Calculated properties

crystal; symmetry; experiment; method; result
K2USnO6; Fm-3m; -; r2SCAN shifted to the HSE06 gap; "refractive index in the long-wavelength limit 1.98; high-frequency dielectric constant ε∞ 3.94; index of refraction at 589 nm 2.04; νd 25; absorption threshold for vertical transitions at α = 1 μm⁻¹ 4.47 eV; calculated optical absorption onset relative to Eg 0.69 eV"
FrRbSeO3; P-3m1, no. 164; -; r2SCAN shifted to the HSE06 gap; "refractive index in the long-wavelength limit 1.69; high-frequency dielectric constant ε∞ 2.87; index of refraction at 589 nm 1.72; long-wavelength refractive-index anisotropy 0.076; Δn at 589 nm 0.082; νd 43"
C9H13ClCuN2O3; P21; -; r2SCAN+rVV10 shifted to the HSE06 gap; "refractive index in the long-wavelength limit 1.68; high-frequency dielectric constant ε∞ 2.83; index of refraction at 589 nm 1.71; long-wavelength refractive-index anisotropy 0.215; Δn at 589 nm 0.232; νd 38"
RbUI4; C2/m; -; r2SCAN+rVV10 shifted to the HSE06 gap; "refractive index in the long-wavelength limit 1.92; high-frequency dielectric constant ε∞ 3.67; index of refraction at 589 nm 2.22; long-wavelength refractive-index anisotropy 0.071; Δn at 589 nm 0.632; absorption threshold for vertical transitions at α = 1 μm⁻¹ 2.12 eV"
LiSeF5; Cc; -; r2SCAN shifted to the HSE06 gap; "refractive index in the long-wavelength limit 1.51; high-frequency dielectric constant ε∞ 2.29; index of refraction at 589 nm 1.53; long-wavelength refractive-index anisotropy 0.121; Δn at 589 nm 0.128; νd 51"
NaMnBr4; C2/c, no. 15; -; r2SCAN+U+rVV10 shifted to the HSE06 gap; "refractive index in the long-wavelength limit 2.17; high-frequency dielectric constant ε∞ 4.73; index of refraction at 589 nm 2.31; long-wavelength refractive-index anisotropy 0.215; Δn at 589 nm 0.876; absorption threshold for vertical transitions at α = 1 μm⁻¹ 1.63 eV"
SrCdGeSe4; Ama2; -; r2SCAN+rVV10 shifted to the HSE06 gap; "refractive index in the long-wavelength limit 2.47; high-frequency dielectric constant ε∞ 6.10; index of refraction at 589 nm 2.65; long-wavelength refractive-index anisotropy 0.196; Δn at 589 nm 0.250; absorption threshold for vertical transitions at α = 1 μm⁻¹ 3.04 eV"
BiInSn2S5; Cmc21; -; r2SCAN shifted to the HSE06 gap + spin-orbit coupling; "refractive index in the long-wavelength limit 3.39; high-frequency dielectric constant ε∞ 11.5; index of refraction at 589 nm 4.22; long-wavelength refractive-index anisotropy 0.310; Δn at 589 nm 0.563; absorption threshold for vertical transitions at α = 1 μm⁻¹ 1.36 eV"
BaCa2MnCl8; P2/m; -; r2SCAN+U+rVV10 shifted to the HSE06 gap; "refractive index in the long-wavelength limit 1.70; high-frequency dielectric constant ε∞ 2.90; index of refraction at 589 nm 1.73; long-wavelength refractive-index anisotropy 0.026; Δn at 589 nm 0.027; νd 43"
ZnFeSnF6; C2, no. 5; -; r2SCAN+U shifted to the HSE06 gap; "refractive index in the long-wavelength limit 1.68; high-frequency dielectric constant ε∞ 2.83; index of refraction at 589 nm 1.72; long-wavelength refractive-index anisotropy 0.010; Δn at 589 nm 0.013; νd 25"
YAgSn2S4; P2/m, no. 10; -; r2SCAN shifted to the HSE06 gap; "refractive index in the long-wavelength limit 3.26; high-frequency dielectric constant ε∞ 10.6; index of refraction at 589 nm 4.00; long-wavelength refractive-index anisotropy 0.194; Δn at 589 nm 0.336; absorption threshold for vertical transitions at α = 1 μm⁻¹ 1.85 eV"
CaLa2O4; Fd-3m, no. 227; -; r2SCAN shifted to the HSE06 gap; "refractive index in the long-wavelength limit 1.87; high-frequency dielectric constant ε∞ 3.51; index of refraction at 589 nm 1.91; νd 36; absorption threshold for vertical transitions at α = 1 μm⁻¹ 5.47 eV; calculated optical absorption onset relative to Eg 0.20 eV"
(NH4)2Cu3(PO3F)4; P21/c; -; r2SCAN+rVV10 shifted to the HSE06 gap; "refractive index in the long-wavelength limit 1.60; high-frequency dielectric constant ε∞ 2.57; index of refraction at 589 nm 1.62; long-wavelength refractive-index anisotropy 0.056; Δn at 589 nm 0.064; νd 37"
EuTiO3Br; C2/m, no. 12; -; r2SCAN shifted to the HSE06 gap; "refractive index in the long-wavelength limit 2.12; high-frequency dielectric constant ε∞ 4.50; index of refraction at 589 nm 2.26; long-wavelength refractive-index anisotropy 0.110; Δn at 589 nm 0.153; absorption threshold for vertical transitions at α = 1 μm⁻¹ 2.62 eV"
BiMnSn2Te5; P21, no. 4; -; r2SCAN+rVV10 shifted to the HSE06 gap; "refractive index in the long-wavelength limit 5.15; high-frequency dielectric constant ε∞ 26.5; index of refraction at 589 nm 4.37; long-wavelength refractive-index anisotropy 0.830; Δn at 589 nm 0.716; absorption threshold for vertical transitions at α = 1 μm⁻¹ 0.46 eV"
K6BrCl5; C2/m, no. 12; -; r2SCAN+rVV10 shifted to the HSE06 gap; "refractive index in the long-wavelength limit 1.56; high-frequency dielectric constant ε∞ 2.43; index of refraction at 589 nm 1.57; long-wavelength refractive-index anisotropy 0.000; Δn at 589 nm 0.000; νd 48"
MoO3; Pc, no. 7; MoO3 (Pnma): refractive index 2.3, electronic permittivity 5.31; r2SCAN shifted to the HSE06 gap; "refractive index in the long-wavelength limit 2.34; high-frequency dielectric constant ε∞ 5.49; index of refraction at 589 nm 2.46; long-wavelength refractive-index anisotropy 0.308; Δn at 589 nm 0.356; νd 16"
Cs3AtCl2; P-3m1, no. 164; -; r2SCAN+rVV10 shifted to the HSE06 gap; "refractive index in the long-wavelength limit 1.68; high-frequency dielectric constant ε∞ 2.81; index of refraction at 589 nm 1.71; long-wavelength refractive-index anisotropy 0.011; Δn at 589 nm 0.012; νd 29"
PbCrF4; I4/mcm, no. 140; -; r2SCAN+U shifted to the HSE06 gap; "refractive index in the long-wavelength limit 1.70; high-frequency dielectric constant ε∞ 2.88; index of refraction at 589 nm 1.72; long-wavelength refractive-index anisotropy 0.003; Δn at 589 nm 0.003; νd 38"
Ca2HoTaO6; P21/c, no. 14; -; r2SCAN shifted to the HSE06 gap; "refractive index in the long-wavelength limit 1.96; high-frequency dielectric constant ε∞ 3.86; index of refraction at 589 nm 2.00; long-wavelength refractive-index anisotropy 0.019; Δn at 589 nm 0.021; νd 39"
Mg2IrH5; I4mm, no. 107; -; r2SCAN shifted to the HSE06 gap; "refractive index in the long-wavelength limit 2.39; high-frequency dielectric constant ε∞ 5.72; index of refraction at 589 nm 2.54; long-wavelength refractive-index anisotropy 0.229; Δn at 589 nm 0.327; absorption threshold for vertical transitions at α = 1 μm⁻¹ 3.10 eV"
In2SnS5; P1, no. 1; -; r2SCAN+rVV10 shifted to the HSE06 gap; "refractive index in the long-wavelength limit 2.33; high-frequency dielectric constant ε∞ 5.41; index of refraction at 589 nm 2.49; long-wavelength refractive-index anisotropy 0.233; Δn at 589 nm 0.265; absorption threshold for vertical transitions at α = 1 μm⁻¹ 2.50 eV"
alpha′H-Ca2SiO4; Pnma, no. 62; refractive index 1.655 (γ, single crystal, at 589 nm, greatest principal value), size of the birefringence 0.012 (γ); r2SCAN shifted to the HSE06 gap; "refractive index in the long-wavelength limit 1.70; high-frequency dielectric constant ε∞ 2.89; index of refraction at 589 nm 1.72; long-wavelength refractive-index anisotropy 0.007; Δn at 589 nm 0.007; νd 58"
Tl6PoO6; R-3, no. 148; -; r2SCAN shifted to the HSE06 gap; "refractive index in the long-wavelength limit 2.59; high-frequency dielectric constant ε∞ 6.70; index of refraction at 589 nm 2.95; long-wavelength refractive-index anisotropy 0.033; Δn at 589 nm 0.102; absorption threshold for vertical transitions at α = 1 μm⁻¹ 2.18 eV"
orthorhombic Li2FeCl4; Imma, no. 74; -; r2SCAN+U shifted to the HSE06 gap; "refractive index in the long-wavelength limit 1.75; high-frequency dielectric constant ε∞ 3.06; index of refraction at 589 nm 1.78; long-wavelength refractive-index anisotropy 0.031; Δn at 589 nm 0.035; νd 39"
C14H11Cl2NO; Cc; -; r2SCAN+rVV10 shifted to the HSE06 gap; "refractive index in the long-wavelength limit 1.80; high-frequency dielectric constant ε∞ 3.24; index of refraction at 589 nm 1.85; long-wavelength refractive-index anisotropy 0.149; Δn at 589 nm 0.172; νd 23"
GaGeS3; C2/m; -; r2SCAN+rVV10 shifted to the HSE06 gap; "refractive index in the long-wavelength limit 2.54; high-frequency dielectric constant ε∞ 6.47; index of refraction at 589 nm 2.71; long-wavelength refractive-index anisotropy 0.131; Δn at 589 nm 0.127; absorption threshold for vertical transitions at α = 1 μm⁻¹ 2.61 eV"
C4H16Br3CeO4; P-1, no. 2; -; r2SCAN+rVV10 shifted to the HSE06 gap; "refractive index in the long-wavelength limit 1.54; high-frequency dielectric constant ε∞ 2.39; index of refraction at 589 nm 1.56; long-wavelength refractive-index anisotropy 0.051; Δn at 589 nm 0.053; νd 72"
LiPdRhF6; P-31c, no. 163; -; r2SCAN shifted to the HSE06 gap; "refractive index in the long-wavelength limit 1.84; high-frequency dielectric constant ε∞ 3.39; index of refraction at 589 nm 1.93; long-wavelength refractive-index anisotropy 0.015; Δn at 589 nm 0.033; νd 10"
AlCl3; R-3, no. 148; AlCl3 (hexagonal): refractive index 1.56 (at 589 nm); r2SCAN+rVV10 shifted to the HSE06 gap; "refractive index in the long-wavelength limit 1.78; high-frequency dielectric constant ε∞ 3.18; index of refraction at 589 nm 1.81; long-wavelength refractive-index anisotropy 0.030; Δn at 589 nm 0.033; νd 52"
CuMg2(AsO4)2; P-1, no. 2; -; r2SCAN shifted to the HSE06 gap; "refractive index in the long-wavelength limit 1.71; high-frequency dielectric constant ε∞ 2.92; index of refraction at 589 nm 1.73; long-wavelength refractive-index anisotropy 0.095; Δn at 589 nm 0.106; νd 49"
C16H17AlBrNS; P-1, no. 2; -; r2SCAN+rVV10 shifted to the HSE06 gap; "refractive index in the long-wavelength limit 1.85; high-frequency dielectric constant ε∞ 3.44; index of refraction at 589 nm 1.93; long-wavelength refractive-index anisotropy 0.507; Δn at 589 nm 0.621; νd 13"